DFT results

hexagonal AlAuZr₄N₂ (space group P6̄m2, No. 187) was studied in MACE-MPA-0 (machine-learned potential), where its elastic constant C44 equals 62.14 GPa, its VRH Poisson's ratio equals 0.305, its longitudinal acoustic velocity (polycrystalline average) equals 5.358 km/s, its vt (polycrystal) equals 2.838 km/s and its Debye temperature ΘD from the average sound velocity equals 370.5 K.
Within DFT (r2SCAN), monoclinic TiSrGe₂O₇ (space group C2, No. 5) is found to have a nb of 1.966, a refractive index n for polarisation along θ = 35° from z, φ = 180° from x of 1.970 and a refractive index n for polarisation along θ = 55° from z, φ = 0° from x of 2.015.
Hole-type charge carriers in orthorhombic YF₃ (yttrium(III) fluoride) (space group Cmcm, No. 63) was studied in HSE06+SOC, where its Seebeck coefficient at 900 K and a carrier concentration of 1e+18 cm⁻³ equals 912 uV/K, its Seebeck coefficient at 900 K and a carrier concentration of 1e+19 cm⁻³ equals 714 uV/K, its Seebeck coefficient at 900 K and a carrier concentration of 1e+20 cm⁻³ equals 516 uV/K and its Seebeck coefficient at 900 K and a carrier concentration of 1e+21 cm⁻³ equals 320 uV/K.
Sr2Au4ZnAl3 (space group P-4m2) was studied in DFT (r2SCAN), where its ε2^inter(0.5 eV) equals 86, its ε2^inter(0.75 eV) equals 53, its ε2^inter(1 eV) equals 36, its ε2^inter(1.25 eV) equals 29, its ε2^inter(1.5 eV) equals 25 and its ε2^inter(2 eV) equals 15.
tetragonal Sn₃ZnPt₄Ca₂ (space group P4̄m2, No. 115) was studied in rev-vdW-DF2, where its N(E) within ~0.4 eV of EF equals 0.521 states/eV per atom.
tetragonal ZnPt₈ (space group I4/mmm, No. 139) was studied in DFT (r2SCAN), where its shear modulus μ equals 78.7 GPa, its tensile modulus equals 214 GPa, its Poisson's ratio equals 0.36, its crystal density equals 19.9 g/cm^3, its modulus of hydrostatic compression equals 258 GPa and its universal anisotropy factor AU equals 0.36.
HfPtAl5 (space group P4/mmm) was studied in DFT (r2SCAN), where its width of the hyperbolic region equals 0.00 eV and its average interband ε₂ between 800 and 2500 nm equals 28.
Within hybrid DFT (HSE06), an O monovacancy (VO) in monoclinic HfMg₂O₄ (space group C2/m, No. 12) (lattice site 4i, frac. coords [0.16, 0, 0.32]) (remark: further charges may be stable) is found to have a (2+/+) charge transition level above the VBM of 3.13 eV, a (2+/+) charge transition level below the CBM of 2.35 eV, a (+/0) charge transition level above the VBM of 3.88 eV and a (+/0) charge transition level below the CBM of 1.60 eV.